Simulation summary

TlBiHf2B4O12 [No. 2]
functional: r2SCAN
cell volume per atom: 12.2 Å³/atom

ZnS [P3m1]
functional: r2SCAN shifted to the HSE06 gap
direct absorption onset at α = 1 μm⁻¹: 3.42 eV
calculated absorption onset relative to the band gap: 0.03 eV
direct absorption onset at α = 10 μm⁻¹: 4.62 eV
α at 589 nm (direct transitions only): 0.00 per μm
ideal PCE at 0.5 μm absorber thickness (direct transitions only): 1.6 %

Ga4In3P6As [No. 160], +3% biaxial strain in the (0001) plane, other dimensions held
functional: HSE06
calculated Eg (direct): 1.130 eV
elastic strain energy: 22.81 meV atom⁻¹
average in-plane stress (tensile positive): 4.957 GPa

Mo7Ti [No. 10], neutral Mo vacancy (site 1 of 4), 32-atom cell, Mo-rich
functional: LDA
remark: doubtful: it includes the strain energy of another functional's geometry
ΔEf: 4.06 eV

SmBCO (Cu3SmBa2O7)
functional: r2SCAN
average net Bader charge per Ba atom: 1.56 e
average net Bader charge per Sm atom: 2.19 e
average net Bader charge per Cu atom: 1.11 e
average net Bader charge per O atom: -1.23 e

NaB3H8 [Pmn21]
functional: r2SCAN+rVV10
electron density-of-states effective mass: 3.1 m₀
effective DOS Nc (T = 300 K): 1.4e+20 cm⁻³
energy distance from the lowest conduction band to the next: 0.48 eV
effective mass of holes: 2.5 m₀
hole DOS effective mass: 4.8 m₀
300 K effective density of valence-band states NV: 2.6e+20 cm⁻³

Zn4YCa [No. 44]
functional: r2SCAN
ΔEf: -0.39 eV atom⁻¹

LuYO4 [No. 8]
functional: r2SCAN+rVV10
density: 7.33 g/cm³
E_compound − E_competing phases: 7 meV atom⁻¹
atomisation energy per atom: 6.67 eV atom⁻¹

LiYb(CO3)2 [C2/c]
functional: r2SCAN shifted to the HSE06 gap
direct absorption onset at α = 1 μm⁻¹: 3.69 eV
calculated absorption onset relative to the band gap: 0.02 eV
direct absorption onset at α = 10 μm⁻¹: 3.74 eV
α at 589 nm (direct transitions only): 0.00 per μm
ideal PCE at 0.5 μm absorber thickness (direct transitions only): 0.6 %

Ti5Mn3Ca3Sr5O24 [No. 1]
functional: r2SCAN+U
ΔE_hull: 21 meV atom⁻¹
density: 4.94 g/cm³

CaCuO2 [Cmcm]
functional: r2SCAN+U
largest sphere-integrated spin magnetisation: 0.59 μ_B
measured: CaCuO2 (P4/mmm): ordered moment 0.51 μB (for Cu)

Ni17Sr2 [No. 166]
functional: r2SCAN
cell volume per atom: 12.8 Å³/atom